Simulation summary

YPdF5 [P-1] by r2SCAN -> wavenumber of the most intense infrared band 503 cm-1, absolute infrared intensity of the most intense band 599 km/mol, total intensity of the IR-active modes 2164 km/mol, maximum polar LO phonon wavenumber 613 cm-1
BiMg2O4 [Fd-3m, no. 227] by r2SCAN -> nearest-neighbour Mg–O distance 2.10 Å, nearest-neighbour Bi–O distance 2.12 Å
Sr2AgAuCo2Si4 [C222] by SevenNet-l3i5 (machine-learned potential) -> bulk modulus 86 GPa
Rb2EuCl4 [I4/mmm, no. 139] by r²SCAN+rVV10 -> VB effective density of states at 300 K 2e+21 per cm³, spacing between the uppermost valence band and the next one of like spin 0.00 eV